DFT results

Ca2Ag3TaO6 (space group C2/m, no. 12), hole transport by r2SCAN + spin-orbit coupling -> absolute Seebeck coefficient S(T = 300 K) at doping level N = 1e+18 cm⁻³ 793 uV/K, absolute Seebeck coefficient S(T = 300 K) at doping level N = 1e+19 cm⁻³ 595 uV/K, absolute Seebeck coefficient S(T = 300 K) at doping level N = 1e+20 cm⁻³ 397 uV/K, absolute Seebeck coefficient S(T = 300 K) at doping level N = 1e+21 cm⁻³ 200 uV/K
rhombohedral Bi (space group R-3m), electrons by r2SCAN + spin-orbit coupling (remark: The undoped crystal's own electrons and holes change the coefficient by 10 μV/K or more up to 10¹⁹ per cm³ at 300 K, up to 10¹⁹ at 600 K and up to 10²⁰ at 900 K, and the second set's often at heavier doping and lower temperature too. Those values hang on the overlap, and on giving electrons and holes the same relaxation time. r2SCAN can close a real gap. HSE06 gives these bands no gap) -> absolute Seebeck coefficient S(T = 300 K) at doping level N = 1e+18 cm⁻³ -82 uV/K, absolute Seebeck coefficient S(T = 300 K) at doping level N = 1e+19 cm⁻³ -89 uV/K, absolute Seebeck coefficient S(T = 300 K) at doping level N = 1e+20 cm⁻³ -43 uV/K, absolute Seebeck coefficient S(T = 300 K) at doping level N = 1e+21 cm⁻³ -43 uV/K